DFT results

formula & space group & theory & powder d_eff in the static limit [pm/V] & maximum static nonlinear optical coefficient d over all directions for parallel polarisations [pm/V] \\
\hline
Li2MoO3(TeO3) & R3 & r2SCAN, static, by perturbation theory & 8.45 & 12.61 \\
RbLiTeO3 & #160 & r2SCAN, static, by perturbation theory & 3.11 & 5.55 \\